Computed values

Formula & Symmetry & Case & Functional & Remark & Result & measured \\
\hline
NiCo$_{2}$Te$_{6}$ & No. 162 & - & r²SCAN+rVV10 & - & density of electronic states at ε$_{F}$ 0.39 per eV per atom & - \\
Ti$_{3}$O & No. 149 & at 300 K & DFT (r2SCAN) & metallic, and in good metals electrons carry most of the heat; the lattice part leaves out scattering by electrons, so may be too high & lattice thermal conductivity κ$_{L}$ in the a direction 14 W/m-K; κ$_{ph}$ ∥ b 14 W/m-K; phonon thermal conductivity parallel to c 17 W/m-K & Ti3O (phase not stated): thermal conductivity = 2.92 W/(m K) (300 to 1100 K) \\
Ni$_{3}$Pd$_{9}$B$_{2}$ & No. 164 & - & DFT (r2SCAN) & - & density ρ 9.96 g/cm^3; decomposition energy (negative if stable) 160 meV atom⁻¹; E$_{coh}$ 4.55 eV/atom; total density of states (TDOS) at E$_{F}$ 0.45 per eV per atom & - \\
K$_{2}$SiS$_{3}$ & No. 2 & - & hybrid DFT (HSE06) & - & theoretical smallest direct gap 4.02 eV; theoretical band gap including spin-orbit coupling 3.93 eV & - \\
MoF$_{6}$ & No. 62 & - & r²SCAN+U+rVV10 & - & shear elastic modulus 10 GPa; modulus of elasticity in tension 24 GPa & - \\
Pb$_{2}$OF$_{2}$ & No. 137 & - & DFT (r2SCAN) & - & electron effective mass m* 0.55 m₀ & - \\
Ga$_{4}$SnO$_{7}$ & No. 31 & at 300 K & DFT (r2SCAN) & - & grain-interior phonon thermal conductivity parallel to a at 100 nm grain size 2.1 W/m-K; lattice thermal conductivity along the b axis within a single 100 nm grain 2.6 W/m-K; lattice thermal conductivity κ$_{L}$ of an individual 100 nm crystallite along the c axis 2.7 W/m-K & - \\
wurtzite-kesterite Cu$_{2}$ZnSiS$_{4}$ & - & - & an optimally tuned hybrid with spin-orbit coupling & - & theoretical band gap 3.34 eV & Cu2ZnSiS4 (α, orthorhombic): band gap = 3.04 eV \\
BaO & P63/mmc & - & r²SCAN+rVV10 & - & shear elastic modulus 13.2 GPa; modulus of elasticity in tension 37.1 GPa; Poisson coefficient 0.40; density ρ 5.19 g/cm^3; bulk modulus 62.9 GPa; A$_{U}$ 8.6 & BaO (Fm-3m): shear modulus = 36.7 GPa, bulk modulus = 70.7 GPa (298 K, adiabatic); BaO (cubic, Fm-3m): density = 5.992 g/cm³ (single crystal, 298 K); BaO (rock salt, Fm-3m): Poisson's ratio = 0.297 (298 K, adiabatic, Hill average of single-crystal constants, ultrasonic pulse) \\
Ca$_{5}$Mg$_{2}$Zn & No. 55 & - & DFT (r2SCAN) & - & spectral reflectance R(λ) at 450 nm 62 %; spectral reflectance R(λ) at 550 nm 70 %; spectral reflectance R(λ) at 633 nm 74 %; spectral reflectance R(λ) at 650 nm 74 % & - \\
Nb$_{3}$Si$_{5}$As & No. 5 & - & r²SCAN+rVV10 & - & magnetic moment 0.00 Bohr magnetons per atom & - \\
AgCr$_{2}$PaO$_{8}$ & No. 119 & - & DFT (r2SCAN) & - & mean Bader atomic volume of silver 15.7 Å3; mean Bader atomic volume of chromium 7.7 Å3; mean Bader atomic volume of protactinium 15.2 Å3; mean Bader atomic volume of oxygen 14.2 Å3 & - \\
SbB2O4F & P32 & - & r²SCAN shifted to the HSE06 gap & - & E$_{onset}$ (direct absorption, α = 1/μm) 5.72 eV; theoretical E$_{onset}$ − E$_{g}$ 0.05 eV; E$_{onset}$ (direct absorption, α = 10/μm) 5.88 eV; linear absorption coefficient (direct transitions, 589 nm) 0.00 per μm; limiting efficiency of a 0.5-micrometre-thick solar cell based on the direct absorption spectrum 0.0 % & - \\
Sr$_{2}$Ru$_{2}$Ga$_{2}$C & No. 12 & - & DFT (r2SCAN) & - & mean Bader charge on strontium atoms 1.40 e; mean Bader charge on ruthenium atoms -0.54 e; mean Bader charge on gallium atoms -0.37 e; mean Bader charge on carbon atoms -0.98 e & - \\
MgCrVS$_{4}$ & No. 74 & - & DFT (r2SCAN) & - & 3d orbital population per Cr atom (occupied states) 4.6; centroid of the occupied Cr 3d PDOS (E$_{VBM}$ = 0) -2.42 eV; 3d orbital population per V atom (occupied states) 3.5; centroid of the occupied V 3d PDOS (E$_{VBM}$ = 0) -1.94 eV; 3p orbital population per S atom (occupied states) 4.9; centroid of the occupied S 3p PDOS (E$_{VBM}$ = 0) -3.22 eV & - \\
Li$_{3}$Y$_{3}$NpTe$_{8}$ & No. 166 & - & r²SCAN+rVV10 shifted to the HSE06 gap & - & refractive index perpendicular to the c axis at 589 nm 3.29; refractive index along the c axis at 589 nm 2.96 & - \\
Al1 Cl6 Cs2 K1 & Fm-3m, no. 225 & - & DD-RSH-CAM & - & theoretical minimum direct band gap 8.098 eV & - \\
Cu$_{6}$GeNbS$_{8}$ & No. 186 & at 600 K & DFT (r2SCAN) & - & third- to second-order force ratio F$_{3}$/F$_{2}$ in percent at classical thermal displacements 29; % of heat-carrying phonon scattering from 4ph processes 21; percentage of lattice thermal conductivity from wave-like tunnelling 9 & - \\
Y$_{2}$ScAgC & No. 123 & - & DFT (r2SCAN) & - & ΔH$_{f}$ -0.37 eV/atom & - \\
Ca$_{2}$MgIr$_{2}$In$_{3}$ & No. 8 & - & DFT (r2SCAN) & - & shear elastic modulus 31.6 GPa; modulus of elasticity in tension 82.1 GPa; Poisson coefficient 0.30; density ρ 7.76 g/cm^3; bulk modulus 67.3 GPa; A$_{U}$ 0.89 & - \\
ordered Mg$_{0.75}$Hg$_{0.25}$S$_{0.25}$Se$_{0.75}$ & No. 38 & - & MACE-MPA-0 (machine-learned potential) & - & atomic volume 27.1 Å³/atom & - \\
Wadsley–Roth Nb$_{9}$VO$_{25}$ (100) & - & terminated by a half-occupied layer of O over NbO$_{2}$ & DFT (r2SCAN) & - & Δz of surface O (positive away from the slab center) -0.04 Å & - \\
amorphous Sc29Ti27Zr25La19 oxide & - & - & r²SCAN+rVV10 & a learned potential made the glass; this method failed its lab check; its conductivities tend to be low & Allen-Feldman thermal conductivity at 600 K 1.13 W/m-K & - \\
ordered In$_{0.25}$Ga$_{0.25}$Al$_{0.5}$N & No. 82 & - & DFT (r2SCAN) & - & unit-cell parameter a 4.570 Å; c-axis lattice parameter 9.038 Å & - \\
Cu$_{3}$AgP$_{8}$ & No. 4 & - & DFT (r2SCAN) & - & ΔH$_{f}$ -0.13 eV/atom & - \\
Y$_{8}$Ga$_{3}$Te$_{4}$S & No. 166 & - & r²SCAN+rVV10 & - & CIE L* 63; CIELAB a* 4; b* (CIELAB color) -2; chroma C* 4 & - \\
TiSnSSe$_{3}$ & No. 6 & - & DFT (r2SCAN) & - & D(E) averaged from about 0.2 eV below to about 0.2 eV above E$_{F}$ 0.223 states/eV per atom & - \\
Na4Np3TiS8 & R-3m & - & DFT (r2SCAN) & - & saturation magnetisation μ_0M_s 0.42 T; spin polarisation P(E$_{F}$) 100 % & - \\
ordered In$_{0.375}$Ga$_{0.5}$Al$_{0.125}$Sb & No. 8 & neutral Ga vacancy (site 4 of 4), 48-atom cell, from the pure elements & DFT (r2SCAN) & - & formation energy E$_{f}$ 2.58 eV & - \\
CsBiSeS & No. 160 & - & hybrid DFT (HSE06) & - & theoretical band gap 1.80 eV & - \\
CaNpP2 & R-3m & - & DFT (r2SCAN) & - & spectral reflectance R(λ) at 450 nm 39 %; spectral reflectance R(λ) at 550 nm 35 %; spectral reflectance R(λ) at 633 nm 35 %; spectral reflectance R(λ) at 650 nm 35 % & - \\
Ce1 La3 Rb4 Se8 & R-3m, no. 166 & - & r²SCAN+rVV10 & - & logarithmic volume derivative of the magnetic moment 0.06; bulk modulus 36.4 GPa & - \\